First-principles data

Compound & Space group & Method & Mean atomic volume [Å3/atom] \\
\hline
Ba$_8$HfO$_{24}$Ti$_7$ & I4mm, #107 & r2SCAN & 13.1 \\
CrSnV & P4/nmm, #129 & r2SCAN & 16.9 \\